Simulation summary

monoclinic ZrO2 in P21/c, C on O's site next to interstitial F
functional: hybrid DFT (HSE06)
remark: C_O–F_i can rearrange into a lower defect
total magnetization for charge state q = -3: 0 μ_B

Fe<sub>3</sub>RuIr<sub>12</sub> in No. 123
functional: DFT (r2SCAN)
minimum iron–iridium bond distance d<sub>min</sub>: 2.66 Å
closest Ir–Ir contact distance: 2.69 Å
minimum ruthenium–iridium bond distance d<sub>min</sub>: 2.69 Å

Ba3SrCa2Te6 in C2/m, (512) surface, ending in Ba2SrCaTe4 (out of Ba3SrCa2Te6) over Ba3SrCa2Te6, from the bulk band edges
functional: hybrid DFT (HSE06)
surface IP: 4.74 eV

ZrIr<sub>6</sub>Zn<sub>5</sub> in No. 65
functional: DFT (r2SCAN)
absorptive part of the interband relative permittivity at 3 eV: 15
absorptive part of the interband relative permittivity at 5 eV: 9.3

Nb<sub>4</sub>Ru<sub>5</sub>Zn in No. 123
functional: DFT (r2SCAN)
E<sub>form</sub>: -0.30 eV atom⁻¹

matlockite-type TbOCl
functional: DFT (r2SCAN)
splitting of the top two valence bands: 0.00 eV

BaLaMnSnO<sub>6</sub> in No. 8
functional: r2SCAN+U
electron density-of-states effective mass: 1.1 mₑ
effective density of states in the conduction band at room temperature: 3.1e+19 cm^-3
gap to the next-higher conduction band in the same spin channel: 2.82 eV
separation between the spin-up and spin-down conduction band minima: 1.78 eV
hole effective mass: 1.1 mₑ
hole DOS mass m<sub>dh</sub>: 0.84 mₑ

baddeleyite-type ScOF, at 300 kelvin
functional: DFT (r2SCAN)
phonon frequency below which 50% of the heat is carried for a grain size of 100 nm: 141 cm-1
phonon frequency below which 90% of the heat is carried for a grain size of 100 nm: 420 cm-1

Cd2OS in Cmc21, (110) surface, 10.5 Å film
functional: AM05
remark: doubtful: the cells may differ in a second way, such as a distortion that only some of them made, so their differences needn't come from the stated change
surface EA: 4.69 eV

Rb<sub>2</sub>O<sub>2</sub> in No. 71
functional: DFT (r2SCAN)
C44: 9.8 GPa
C55: 6.5 GPa
C66: 10.3 GPa

HfIr<sub>3</sub>Al<sub>2</sub> in No. 123
functional: DFT (r2SCAN)
E<sub>form</sub>: -1.05 eV atom⁻¹

Ba<sub>2</sub>BiCoO<sub>6</sub> in No. 139
functional: DFT (r2SCAN)
average spin moment m<sub>s</sub> per Co site including the moments it induces: 3.73 μ_B

ZrF4 in P21/c, electrons
functional: HSE06 with spin–orbit coupling
900 K Seebeck coefficient when doped to 1e+18 carriers per cubic centimeter: -764 uV/K
900 K Seebeck coefficient when doped to 1e+19 carriers per cubic centimeter: -566 uV/K
900 K Seebeck coefficient when doped to 1e+20 carriers per cubic centimeter: -368 uV/K
900 K Seebeck coefficient when doped to 1e+21 carriers per cubic centimeter: -176 uV/K

P<sub>2</sub>Se in No. 11
functional: r2SCAN+rVV10
in-plane electron mass: 0.21 mₑ
electron density-of-states effective mass: 0.79 mₑ
effective density of states in the conduction band at room temperature: 1.8e+19 cm^-3
ΔE to next CB: 0.34 eV
hole effective mass: 0.39 mₑ
effective mass of holes within the layers: 0.54 mₑ

C<sub>5</sub>H<sub>4</sub>NO<sub>3</sub>PSn in No. 14
functional: r2SCAN+rVV10
V<sub>zz</sub>(N): -8.04 ×10²¹ V/m²
asymmetry parameter of the electric field gradient at N: 0.29
magnitude of C<sub>Q</sub>(N): 3.98 MHz
highest nuclear quadrupole resonance frequency of nitrogen: 3.27 MHz
V<sub>zz</sub>(Sn): -23.8 ×10²¹ V/m²
asymmetry parameter of the electric field gradient at Sn: 0.08

CoAgBi6 in R-3
functional: BEEF-vdW
mean atomic volume: 29.4 Å^3/atom

TaMo<sub>2</sub>Pt in No. 40
functional: DFT-PBEsol
E<sub>form</sub>: -0.25 eV atom⁻¹

Mg<sub>2</sub>ZnSe<sub>2</sub>S in No. 36, S<sub>Se</sub> defect
functional: r2SCAN with HSE06 band edges
(+/0) defect level above the top of the valence band: 0.15 eV
(+/0) defect level below the bottom of the conduction band: 3.39 eV

ZrTiN<sub>2</sub> in No. 123
functional: DFT (r2SCAN)
bulk modulus K: 272 GPa

baddeleyite-type HfO<sub>2</sub>, F<sub>i</sub>–H<sub>i</sub>
functional: hybrid DFT (HSE06)
remark: F_i–H_i can rearrange into a lower defect; the host may rearrange around F_i(0); F_i can rearrange into a lower defect
pairing energy (energy cost of separating the pair) for F<sub>i</sub>[0] + H<sub>i</sub>[+] -> (F<sub>i</sub>–H<sub>i</sub>)[+]: 0.37 eV

amorphous Ge-Se-Si (37 at.% Se and 20 at.% Si, balance Ge)
functional: r2SCAN+rVV10
remark: a learned potential made the glass; this method failed its lab check; its conductivities tend to be low
Allen–Feldman κ at 600 K: 0.231 W/(m·K)

LaNi<sub>2</sub>PC in No. 63
functional: rSCAN
computed electronic band gap: 0.00 eV

CaPbBr<sub>4</sub> in No. 12
functional: r2SCAN+rVV10 shifted to the HSE06 gap
optical absorption edge at 1 μm⁻¹ (direct transitions only): 4.17 eV
computed offset of the absorption onset above the band gap: 0.21 eV
optical absorption edge at 10 μm⁻¹ (direct transitions only): 4.70 eV
direct optical absorption coefficient α at λ = 589 nm: 0.00 per μm
limiting efficiency of a 0.5-micrometre-thick solar cell based on the direct absorption spectrum: 0.0 %

Mg5Ni2Ga12 in Cmmm
functional: DFT (r2SCAN)
absorptive part of the interband relative permittivity at 0.5 eV: 108
absorptive part of the interband relative permittivity at 0.75 eV: 71
absorptive part of the interband relative permittivity at 1 eV: 67
absorptive part of the interband relative permittivity at 1.25 eV: 55
absorptive part of the interband relative permittivity at 1.5 eV: 49
absorptive part of the interband relative permittivity at 2 eV: 39